First-principles data

Calculations on a (110)-oriented Ge2O7Sr2Zn surface (P-42_1m, tetragonal) (outermost layer Sr, subsurface 2 O, from the bulk band edges) with HSE06 yield a surface electron affinity of 1.55 eV.

With HSE06, we obtain for a (10-11)-oriented Cu2Mg2Sb4Sr3 surface (P-3m1, trigonal) (outermost layer Cu, subsurface Sb, Sr, Mg and Sb, from the bulk band edges) a surface electron affinity of 2.80 eV.

Calculations on a (100)-oriented Ag3P6Si3Sn2 surface (I-43m, cubic) with r²SCAN+rVV10 (remark: may be polar) yield a surface energy of 1.11 J/m².

Calculations on a Cd atom occupying a Sc lattice site (Cd_{Sc}) in CSc2 (P-3m1, trigonal) (substitution level 1/18) with rev-vdW-DF2 (remark: doubtful: it includes the strain energy of another functional's geometry) yield a substitution energy of 1.38 eV.

Calculations on Ge4HfS6 (P-1, triclinic) with r²SCAN+rVV10 yield a shear modulus of 15 GPa and a Young's modulus of 36 GPa.

Calculations on AsCo2O6 (P-31m, trigonal) with PET-OMat-S (machine-learned potential) yield a lowest optical phonon at the zone centre (negative if imaginary) of 226.8 cm⁻¹.

With r²SCAN, we obtain for BiPtO3 (P21/m) an energy of formation of -0.93 eV per atom.

With r²SCAN+U, we obtain for Ca7Mn5O22SrTi3 (P1, triclinic) a field gradient Vzz (Sr) of 10.2 ×10²¹ V/m², a field gradient's asymmetry (Sr) of 0.92, a quadrupole coupling size (Sr) of 75.2 MHz and a highest NQR line (Sr) of 11.6 MHz.

With r²SCAN+U, we obtain for BiCrO4 (Cmcm, orthorhombic) a volume of 15.1 Å³ per atom.

Calculations on ZnPdO3 (R-3) with r²SCAN yield an elastic constant (C11) of 309 GPa, an elastic constant (C12) of 152 GPa, an elastic constant (C13) of 136 GPa, an elastic constant (C33) of 221 GPa, an elastic constant (C44) of 38.5 GPa and an elastic constant (C14) of 11.8 GPa.

Calculations on La15Y4In (P4/mmm) with r²SCAN yield a nearest neighbours (La–In) of 3.64 Å, a nearest neighbours (La–La) of 3.64 Å and a nearest neighbours (La–Y) of 3.69 Å.

With r²SCAN, we obtain for Mg2MoNi9 (R3m, rhombohedral) a field gradient Vzz (Mo) of -3.20 ×10²¹ V/m², a field gradient's asymmetry (Mo) of 0.00, a quadrupole coupling size (Mo) of 1.70 MHz and a highest NQR line (Mo) of 0.510 MHz.

With r²SCAN, we obtain for Dy2InPd2 (P4/mbm, tetragonal) a root mean square Fermi speed of 0.50 ×10⁶ m/s, a coupling weighted logarithmic mean phonon energy of 9.4 meV, a coupling weighted root mean square phonon energy of 11 meV, a lambda times mean square phonon energy of 45 meV², a phonon energy below which half of lambda lies of 9.9 meV and a highest phonon energy of 20 meV.

With r²SCAN, we obtain for Ge2HfO8Zr (I-4m2, tetragonal) an electronic permittivity of 4.08, an ionic permittivity of 9.98, a refractive index of 2.02, a birefringence of 0.098, a reflectance below the gap of 0.114 and an electronic polarisability of 17.0 Å³ per formula unit.

Calculations on Cd5Ga2Se8 (I-4m2, tetragonal) with strained cells' stresses (r²SCAN+rVV10) yield a longitudinal modulus, as AMSET was given it of 68 GPa.

Calculations on Sb2Te (Cmcm, orthorhombic) with r²SCAN+rVV10 yield a resistivity times mean free path along worst axis of 13.6 ×10⁻¹⁶ Ω m².

With r²SCAN, we obtain for Sr5In5Sn (P-6m2) (remark: metallic, and in good metals electrons carry most of the heat) a bulk over shear modulus of 2.11, a longitudinal sound speed of 3.28 km/s, a transverse sound speed of 1.77 km/s, a mean sound speed of 1.97 km/s, a Debye temperature of 183 K and a minimum lattice thermal conductivity of 0.37 W/(m K).

With r²SCAN+U, we obtain for Br6CeMgTl (P-31c, trigonal) a distance to the next valence band of its spin of 0.00 eV and a distance to the valence top of the other spin of 0.77 eV.

Calculations on Cl2Cs5O4Tc (Amm2, orthorhombic) with HSE06 yield a calculated band gap of 2.71 eV.

Calculations on CaN2Zr (R-3m, rhombohedral) with PBEsol yield a lowest optical phonon at the zone centre (negative if imaginary) of 145.3 cm⁻¹, a mean lattice thermal conductivity at 300 K of 14.16 W/(m K), a lattice thermal conductivity across the c axis at 300 K of 16.27 W/(m K), a lattice thermal conductivity along the c axis at 300 K of 9.943 W/(m K) and a mean lattice thermal conductivity at 300 K with a single isotope of each element of 14.59 W/(m K).

Calculations on Ni5O24P6Ti (R3, rhombohedral) with r²SCAN+U yield a states at the Fermi level per eV per atom of its element (Ni 3d) of 0.22, a states at the Fermi level per eV per atom of its element (Ti 3d) of 0.014, a states at the Fermi level per eV per atom of its element (P 3p) of 0.008 and a states at the Fermi level per eV per atom of its element (O 2p) of 0.21.

Calculations on Ag2BaLa (P4/mmm, tetragonal) with r²SCAN yield an elastic constant (C11) of 50.2 GPa, an elastic constant (C12) of 29.6 GPa, an elastic constant (C13) of 26.4 GPa, an elastic constant (C33) of 55.8 GPa, an elastic constant (C44) of 13.0 GPa and an elastic constant (C66) of 19.8 GPa.

Calculations on a B vacancy defect (Vac_{B}) in B21H18K (C2, monoclinic) (4c site (0.24, 0.19, 0.37), in equilibrium with the host's decomposition products) with r²SCAN with HSE06 band edges yield a formation energy with Fermi level in mid gap of 1.64 eV.

Calculations on AgLa4Rh (C2/c, monoclinic) with r²SCAN yield an energy of formation of -0.35 eV per atom.